Calculated properties

At the r2SCAN+rVV10 level, trigonal Ta<sub>2</sub>NbTe<sub>4</sub>Se<sub>2</sub> (P3m1) shows a net magnetization of 0.0 μB/atom.
According to LDA+U, RbNa2MnO4 (I-4) has a net magnetization of 0.2 μB/atom.